chalcopyrite ZnSiN₂, under biaxial strain of +1% in the (110) plane; PET-OMat-S (machine-learned potential); lowest zone-centre optic mode frequency (negative when imaginary): 165.5 1/cm
Sc₃Cd₂In (P4/mmm, tetragonal); BEEF-vdW; lowest zone-centre optic mode frequency (negative when imaginary): 78.50 1/cm
LN-type ZnTiO₃, -4.5% uniaxial strain parallel to [0001]; GGA-PBEsol; lowest zone-centre optic mode frequency (negative when imaginary): 122.3 1/cm; average high-frequency dielectric constant: 6.360; long-wavelength refractive index n_∞ averaged over polarisation directions: 2.522; optical anisotropy Δn (n_e − n_o): -0.189
Hf₄GaSi (I422, tetragonal); r²SCAN; lowest zone-centre optic mode frequency (negative when imaginary): 92.20 1/cm
Al2SeS (P-6m2); rev-vdW-DF2; lowest zone-centre optic mode frequency (negative when imaginary): 25.25 1/cm
WSe₃ (Im3̄, cubic), under biaxial strain of -1% in the (001) plane; GFN1-xTB (tight binding); lowest zone-centre optic mode frequency (negative when imaginary): 103.4 1/cm
InGaB₂N₄ (I4̄2m, tetragonal); GGA-PBEsol; lowest zone-centre optic mode frequency (negative when imaginary): 205.7 1/cm; average high-frequency dielectric constant: 6.333; long-wavelength refractive index n_∞ averaged over polarisation directions: 2.517
CdSnGeZnO₄ (Pm, monoclinic), +1.5% [010]/[001] shear strain; GGA-PBEsol; lowest zone-centre optic mode frequency (negative when imaginary): 62.26 1/cm
Ti₃InAl₂ (P4/mmm, tetragonal); PET-OMAD-S (machine-learned potential); lowest zone-centre optic mode frequency (negative when imaginary): 95.61 1/cm
MgCd3Te4 (P3m1), +2% uniaxial strain along [1-100]; GGA-PBEsol; lowest zone-centre optic mode frequency (negative when imaginary): 23.03 1/cm
TiAl (Fd-3m); vdW-DF2; lowest zone-centre optic mode frequency (negative when imaginary): 177.6 1/cm
Sr₂Sc₃InO₈ (Cm, monoclinic), under biaxial strain of +0.75% in the (100) plane; GGA-PBEsol; lowest zone-centre optic mode frequency (negative when imaginary): 79.49 1/cm
YGaO₃ (R32, rhombohedral); r²SCAN+D3(BJ)-ATM; lowest zone-centre optic mode frequency (negative when imaginary): 130.6 1/cm; average high-frequency dielectric constant: 4.063; long-wavelength refractive index n_∞ averaged over polarisation directions: 2.016; optical anisotropy Δn (n_e − n_o): -0.075
Pb₆S₃Se₂Te (C2/m, monoclinic); GGA-PBEsol; lowest zone-centre optic mode frequency (negative when imaginary): 27.95 1/cm; mean phonon thermal conductivity κ_ph at a temperature of 300 K: 1.158 W/(m·K); isotopically pure lattice thermal conductivity κ_pure at 300 K, averaged over x, y and z: 1.160 W/(m·K)
In₄PAsSb₂ (Pmm2, orthorhombic); GGA-PBEsol; lowest zone-centre optic mode frequency (negative when imaginary): 33.18 1/cm
In3GaP3Sb (R3m), -1.5% uniaxial strain along [1-100]; GGA-PBEsol; lowest zone-centre optic mode frequency (negative when imaginary): 36.91 1/cm
Ag₂AlBS₄ (I4̄, tetragonal), under biaxial strain of +0.75% in the (001) plane; r²SCAN; lowest zone-centre optic mode frequency (negative when imaginary): 36.98 1/cm; average high-frequency dielectric constant: 6.046; long-wavelength refractive index n_∞ averaged over polarisation directions: 2.459; optical anisotropy Δn (n_e − n_o): -0.108
Ni2AgIn3 (Cmmm); MACE-MPA-0 (machine-learned potential); lowest zone-centre optic mode frequency (negative when imaginary): 55.19 1/cm
Hf₂W₃ (R3̄m, rhombohedral); GGA-PBEsol; lowest zone-centre optic mode frequency (negative when imaginary): 124.4 1/cm
KRb₃Ag₄Se₄ (I4mm, tetragonal), +3.6% [001]/[110] shear strain; MACE-MPA-0 (machine-learned potential); lowest zone-centre optic mode frequency (negative when imaginary): 32.31 1/cm
PCl₃ (P6₃, hexagonal), 0.5 GPa; r²SCAN+D3(BJ); lowest zone-centre optic mode frequency (negative when imaginary): 53.76 1/cm
Ge₄SSeTe₂ (R3m, rhombohedral), -1.5% biaxial strain in (0001), no Poisson relaxation; r²SCAN; lowest zone-centre optic mode frequency (negative when imaginary): 43.84 1/cm
CdPd5As (P4/mmm); r²SCAN; lowest zone-centre optic mode frequency (negative when imaginary): 85.28 1/cm
BaPdBi₂ (Cmcm, orthorhombic); HSE; lowest zone-centre optic mode frequency (negative when imaginary): 24.33 1/cm
MoCu₃ (Fm3̄m, cubic); GGA-PBEsol; lowest zone-centre optic mode frequency (negative when imaginary): 175.2 1/cm
SrLi2SiTe4 (I-42m), +1.6% biaxial strain in the (001) plane; MACE-MPA-0 (machine-learned potential); lowest zone-centre optic mode frequency (negative when imaginary): 37.93 1/cm
1T-TiTe₂; HSE06+D3(BJ); lowest zone-centre optic mode frequency (negative when imaginary): 113.5 1/cm
ZnHgTe₂ (P3m1, trigonal); SevenNet-l3i5 (machine-learned potential); lowest zone-centre optic mode frequency (negative when imaginary): 19.10 1/cm
FeGe₂ (P4₂/mnm, tetragonal); SevenNet-0 (machine-learned potential); lowest zone-centre optic mode frequency (negative when imaginary): -60.93 1/cm
3R-NbS₂ (R3m, rhombohedral), +0.75% [112̄0]/[11̄00] shear strain; optB88-vdW; lowest zone-centre optic mode frequency (negative when imaginary): 206.9 1/cm
BaCaHg₂Al₂ (P3̄m1, trigonal); HSE; lowest zone-centre optic mode frequency (negative when imaginary): 56.84 1/cm
Mg₃MoP₄ (Pmn2₁, orthorhombic), -0.5% uniaxial strain parallel to [100]; r²SCAN; lowest zone-centre optic mode frequency (negative when imaginary): 61.99 1/cm